Computed values

At the r2SCAN+rVV10 level, Sr2CaPd3Sb4 in P-4m2 (remark: metallic, and in good metals electrons carry most of the heat) shows a longitudinal sound speed of 3.73 km/s, a transverse sound speed of 1.62 km/s, a mean sound speed of 1.83 km/s, a Debye temperature of 186 K and a minimum lattice thermal conductivity of 0.45 W/(m K).